First-principles data

1. Ba2 Nb1 O12 Pb2 Ta3 (space group I4mm): PBEsol+DMFT γ$_{el}$ 22.46 mJ/(mol K²)
2. Al1 La2 S6 Sc1 (space group P2$_{1}$/c): DFT-r2SCAN constant-volume heat capacity at 50 K 53 J/(mol K), constant-volume heat capacity at 100 K 132 J/(mol K), constant-volume heat capacity at 200 K 205 J/(mol K), constant-volume heat capacity at 298 K 227 J/(mol K), constant-volume heat capacity at 600 K 244 J/(mol K), constant-volume heat capacity at 1000 K 247 J/(mol K)